Calculated properties

compound; symmetry; method; result
Ta3Cl7; Cmce; r²SCAN; cell volume (80 atoms) 1892 Å³
C7H3F2As; P21/m; r2SCAN+D3(BJ); "volume of the unit cell 345.7 Å³; number of atoms in the cell 26"
cesium hexafluorosilicate; Fm-3m; RPBE; "unit cell volume 836.7 Å³; number of formula units Z 4"
calcite-type gallium borate; -; LDA; volume of the unit cell (hexagonal axes, Z = 6) 251.8 Å³
SnSiC2; P-4m2; PBEsol; "cell volume V 51.53 Å³; number of atoms in the cell 4; volume per atom 12.88 Å³"
Cu2HgSnTe4; I-42m; r²SCAN; unit-cell volume (16 atoms) 483.7 Å³
Ni3MnSe4; P-43m; r²SCAN; "volume of the unit cell 155.0 Å³; number of formula units Z 1; volume per atom 19.37 Å³"
CdHg2C3N6; C2/m; r²SCAN; "cell volume V 333.8 Å³; number of formula units Z 2; volume per atom 13.91 Å³"